Simulation summary

r2SCANh run on Zn7Sn(O2)8 in R-3, rhombohedral finished: unit cell volume (hexagonal axes) = 733.7 Å³, number of atoms in the cell = 72
DFT-HSE06 run on ZnIn2Te2Se2 in C2 finished: volume of the unit cell = 437.0 Å³, number of atoms in the cell = 14, volume per atom = 31.21 Å³